ScPtNiZn (I-4m2) by DFT-r2SCAN -> conventional cell volume 116.8 Å³, number of formula units Z 2
CsMgF3 (P63/mmc) by DFT-r2SCAN -> conventional cell volume 177.5 Å³, number of formula units Z 2
rock-salt SrS (Fm-3m) by DFT-PBEsol -> conventional cell volume (Z = 4) 213.5 Å³
BaRuAs2 (R-3m) by DFT-PBEsol -> conventional cell volume (hexagonal axes) 262.6 Å³, number of atoms in the cell 12, volume per atom 21.89 Å³
ZrTi6Sn4 (R-3m) by DFT-PBEsol -> conventional cell volume (hexagonal axes, Z = 3) 616.7 Å³, volume per atom 18.69 Å³
GaAl2B2N5 (R3m) by PET-OMat-S (machine-learned potential) -> conventional cell volume (hexagonal axes) 270.3 Å³, number of atoms in the cell 30
In3GaN4 (P-43m) by GFN1-xTB (tight binding) -> conventional cell volume 128.5 Å³, number of formula units Z 1
Mn4Pd7Pt (P-1) by DFT-r2SCAN -> conventional cell volume (12 atoms) 178.8 Å³, volume per atom 14.90 Å³
Cd2Hg2ZnTe5 (R3m) by r2SCAN+D3(BJ)-ATM+SOC -> conventional cell volume (hexagonal axes) 1001 Å³, number of formula units Z 3
Sn4SeTe3 (P4/mmm) by DFT-r2SCAN -> conventional cell volume 248.8 Å³, number of formula units Z 1, volume per atom 31.11 Å³
MnGe (P213) by DFT-r2SCAN -> conventional cell volume 114.5 Å³, number of atoms in the cell 8
LaAgOS (P4/nmm) by PBE+D3(BJ) -> conventional cell volume 147.5 Å³, number of atoms in the cell 8, volume per atom 18.44 Å³
Cr3Pt5 (Cmmm) by DFT-r2SCAN -> conventional cell volume 233.4 Å³, number of atoms in the cell 16
Nb3Mo3AgAl (R3) by DFT-HSE06 -> conventional cell volume (hexagonal axes) 392.3 Å³, number of atoms in the cell 24, volume per atom 16.35 Å³
La2RhSe (R-3m) by DFT-PBEsol -> conventional cell volume (hexagonal axes) 319.4 Å³, number of atoms in the cell 12, volume per atom 26.61 Å³
beta-RuP4 (P-1) by DFT-HSE06 -> conventional cell volume (15 atoms) 230.4 Å³
GdRhIn (P-62m) by DFT-r2SCAN -> conventional cell volume 193.0 Å³, number of atoms in the cell 9
LaPtIn (P-62m) by MACE-MPA-0 (machine-learned potential) -> conventional cell volume 218.9 Å³, number of atoms in the cell 9
Ag3Sn (P63/mmc) by PET-OMat-S (machine-learned potential) -> conventional cell volume 155.6 Å³, number of atoms in the cell 8
NiWS4 (Ibam) by r2SCAN+rVV10 -> conventional cell volume 587.8 Å³, number of atoms in the cell 24, volume per atom 24.49 Å³
MgLa2 (Cmcm) by PET-OMat-S (machine-learned potential) -> conventional cell volume 402.8 Å³, number of formula units Z 4
SnSi2O6 (C222) by DFT-r2SCAN -> conventional cell volume (Z = 2) 291.0 Å³, volume per atom 16.17 Å³
zinc-blende ZnS (F-43m) by PET-OMAD-S (machine-learned potential) -> conventional cell volume 153.8 Å³, number of formula units Z 4
Rb4Mn3F11 (P4/mmm) by r2SCAN+U -> conventional cell volume (Z = 1) 298.6 Å³
Mo8Cr (I4/mmm) by r2SCAN+rVV10 -> conventional cell volume (Z = 2) 271.7 Å³, volume per atom 15.09 Å³
ZrNbTaAu2 (Cmcm) by PET-MAD-S 1.6 (machine-learned potential) -> conventional cell volume 369.9 Å³, number of formula units Z 4
Na2BeGeP2 (P3m1) by N12 -> conventional cell volume 114.1 Å³, number of formula units Z 1
Ba2PCl (R-3m) by DFT-PBEsol -> conventional cell volume (hexagonal axes, 12 atoms) 407.0 Å³
Pd2TeS3 (Pc) by DFT-PBEsol -> conventional cell volume 234.9 Å³, number of formula units Z 2, volume per atom 19.57 Å³
BaAuH (Cmcm) by DFT-r2SCAN -> conventional cell volume 283.1 Å³, number of atoms in the cell 12, volume per atom 23.59 Å³
Pd4GeSi (P-6m2) by PET-MAD-S 1.6 (machine-learned potential) -> conventional cell volume 86.89 Å³, number of formula units Z 1
Ga5AsSb4 (I-4) by DFT-PBEsol -> conventional cell volume 544.9 Å³, number of formula units Z 2